{"formula": "Ni₃PdCu", "sg": "C2/m", "xc": "r²SCAN", "NN Cu–Cu separation [Å]": 2.43, "NN Ni–Ni separation [Å]": 2.43, "nearest-neighbour Ni–Pd distance [Å]": 2.52}
{"formula": "MgWTe₃O₁₂", "sg": "P2", "xc": "r²SCAN", "nearest-neighbour Te–O distance [Å]": 1.88, "nearest-neighbour W–O distance [Å]": 1.89, "nearest-neighbour Mg–O distance [Å]": 2.01}
{"formula": "WOTe₇Cl₅", "sg": "Pcca", "xc": "r2SCAN+rVV10", "nearest-neighbour W–O distance [Å]": 1.74, "nearest-neighbour W–Cl distance [Å]": 2.35, "NN Te–Te separation [Å]": 2.76, "nearest-neighbour Te–Cl distance [Å]": 3.14}
{"formula": "BaSrPd₄Sn₂", "sg": "P-6m2", "xc": "r²SCAN", "nearest-neighbour Pd–Sn distance [Å]": 2.71, "nearest-neighbour Sr–Pd distance [Å]": 3.10, "nearest-neighbour Ba–Pd distance [Å]": 3.28}
{"formula": "La4Bi2N", "sg": "I4/mmm", "xc": "r2SCAN+rVV10", "nearest-neighbour La–N distance [Å]": 2.47, "nearest-neighbour La–Bi distance [Å]": 3.34}
{"formula": "Fr₂AgBr₅", "sg": "I4mm", "xc": "r2SCAN+rVV10", "nearest-neighbour Ag–Br distance [Å]": 2.52, "nearest-neighbour Fr–Br distance [Å]": 3.74}
{"formula": "MgInUCl₆", "sg": "P-31c", "xc": "r2SCAN+U", "nearest-neighbour Mg–Cl distance [Å]": 2.53, "nearest-neighbour U–Cl distance [Å]": 2.78, "nearest-neighbour In–Cl distance [Å]": 3.20}
{"formula": "TbFe4Al9Si6", "sg": "P42/nmc", "xc": "r²SCAN", "nearest-neighbour Fe–Si distance [Å]": 2.29, "nearest-neighbour Fe–Al distance [Å]": 2.42, "nearest-neighbour Tb–Al distance [Å]": 2.97}
{"formula": "La8P3OSe4", "sg": "R-3m", "xc": "r2SCAN+rVV10", "nearest-neighbour La–O distance [Å]": 2.80, "nearest-neighbour La–P distance [Å]": 2.92, "nearest-neighbour La–Se distance [Å]": 3.05}
{"formula": "TcOCl4", "sg": "P21/c", "xc": "r2SCAN+rVV10", "nearest-neighbour Tc–O distance [Å]": 1.63, "nearest-neighbour Tc–Cl distance [Å]": 2.26}
{"formula": "Cd(H₂PO₃)₂·H₂O", "sg": "P-1", "xc": "r2SCAN+rVV10", "nearest-neighbour H–O distance [Å]": 0.97, "nearest-neighbour H–P distance [Å]": 1.39, "nearest-neighbour P–O distance [Å]": 1.51, "nearest-neighbour Cd–O distance [Å]": 2.25}
{"formula": "LaNiAuGa₂", "sg": "P4/nmm", "xc": "r²SCAN", "nearest-neighbour Ni–Ga distance [Å]": 2.35, "nearest-neighbour Au–Ga distance [Å]": 2.66, "nearest-neighbour La–Ga distance [Å]": 3.24}
{"formula": "MnPt₃Sb₈", "sg": "R-3", "xc": "r²SCAN", "nearest-neighbour Pt–Sb distance [Å]": 2.69, "nearest-neighbour Mn–Sb distance [Å]": 2.73}
{"formula": "C12H8CdN8", "sg": "C2/c", "xc": "r2SCAN+rVV10", "nearest-neighbour C–H distance [Å]": 1.08, "NN N–N separation [Å]": 1.15, "nearest-neighbour C–N distance [Å]": 1.33, "NN C–C separation [Å]": 1.36, "nearest-neighbour Cd–N distance [Å]": 2.36}
{"formula": "CrMnCoSi", "sg": "F-43m", "xc": "r²SCAN", "nearest-neighbour Cr–Mn distance [Å]": 2.48, "nearest-neighbour Cr–Si distance [Å]": 2.48, "nearest-neighbour Mn–Co distance [Å]": 2.48}
{"formula": "anti-ThCr2Si2-type Er₂BiO₂", "sg": "I4/mmm", "xc": "r²SCAN", "nearest-neighbour Er–O distance [Å]": 2.20, "nearest-neighbour Er–Bi distance [Å]": 3.52}
{"formula": "Ca₂Ge₇O₁₆", "sg": "P-4b2", "xc": "r²SCAN", "nearest-neighbour Ge–O distance [Å]": 1.75, "nearest-neighbour Ca–O distance [Å]": 2.29}
{"formula": "CsGaH₄", "sg": "Pnma", "xc": "r²SCAN", "nearest-neighbour Ga–H distance [Å]": 1.58, "nearest-neighbour Cs–H distance [Å]": 3.10}
{"formula": "Mg2Ir3Zn", "sg": "P63/mmc", "xc": "r²SCAN", "nearest-neighbour Ir–Zn distance [Å]": 2.54, "NN Mg–Mg separation [Å]": 2.89}
{"formula": "HfZrGa6", "sg": "P4/mmm", "xc": "r²SCAN", "NN Ga–Ga separation [Å]": 2.88, "nearest-neighbour Hf–Ga distance [Å]": 2.88, "nearest-neighbour Zr–Ga distance [Å]": 2.88}
{"formula": "Ba4GeSb", "sg": "C2/c", "xc": "r²SCAN", "nearest-neighbour Ba–Ge distance [Å]": 3.37, "nearest-neighbour Ba–Sb distance [Å]": 3.61}
{"formula": "PtRh3Se8", "sg": "C2/m", "xc": "r2SCAN+rVV10", "nearest-neighbour Rh–Se distance [Å]": 2.47, "nearest-neighbour Pt–Se distance [Å]": 2.50}
{"formula": "Y₂FeIrGa₄", "sg": "Amm2", "xc": "r²SCAN", "NN Ga–Ga separation [Å]": 2.54, "nearest-neighbour Fe–Ga distance [Å]": 2.58, "nearest-neighbour Ir–Ga distance [Å]": 2.59, "nearest-neighbour Y–Ir distance [Å]": 2.93, "nearest-neighbour Y–Fe distance [Å]": 2.95}
{"formula": "K3I2Br", "sg": "P-3m1", "xc": "r2SCAN+rVV10", "nearest-neighbour K–Br distance [Å]": 3.32, "nearest-neighbour K–I distance [Å]": 3.48}
{"formula": "Sc₄In₃", "sg": "R-3", "xc": "r²SCAN", "nearest-neighbour Sc–In distance [Å]": 2.99, "NN Sc–Sc separation [Å]": 3.10}
{"formula": "PtAgBi₂", "sg": "P-3m1", "xc": "r2SCAN+rVV10", "nearest-neighbour Pt–Ag distance [Å]": 2.83, "nearest-neighbour Pt–Bi distance [Å]": 2.84}
{"formula": "Ba₄Ag₃Zn", "sg": "Pmm2", "xc": "r²SCAN", "nearest-neighbour Ag–Zn distance [Å]": 2.86, "NN Ag–Ag separation [Å]": 2.95, "nearest-neighbour Ba–Ag distance [Å]": 3.39, "nearest-neighbour Ba–Zn distance [Å]": 3.41}
{"formula": "Ba2Pd6AgB", "sg": "R-3m", "xc": "r²SCAN", "nearest-neighbour Pd–B distance [Å]": 2.10, "nearest-neighbour Pd–Ag distance [Å]": 2.76, "nearest-neighbour Ba–Pd distance [Å]": 3.17}
{"formula": "Na3ScPu2Te6", "sg": "C2/m", "xc": "r2SCAN+rVV10", "nearest-neighbour Sc–Te distance [Å]": 2.97, "nearest-neighbour Pu–Te distance [Å]": 3.13, "nearest-neighbour Na–Te distance [Å]": 3.17}
{"formula": "SrRh2Al3", "sg": "Cmcm", "xc": "r²SCAN", "nearest-neighbour Rh–Al distance [Å]": 2.47, "nearest-neighbour Sr–Al distance [Å]": 3.19}
{"formula": "Ba₂Al₂Sb₃", "sg": "C2/m", "xc": "r2SCAN+rVV10", "nearest-neighbour Al–Sb distance [Å]": 2.63, "nearest-neighbour Ba–Sb distance [Å]": 3.41}
{"formula": "ZrNbNiP", "sg": "P2₁/m", "xc": "r²SCAN", "nearest-neighbour Ni–P distance [Å]": 2.25, "nearest-neighbour Nb–P distance [Å]": 2.58, "nearest-neighbour Zr–Ni distance [Å]": 2.70}